| formula | space group | method | remark | net magnetic moment [μB per formula unit] |
|---|---|---|---|---|
| GdCrB<sub>4</sub> | Pbam | DFT (r2SCAN) | the magnetic order is undecided | 0.00 |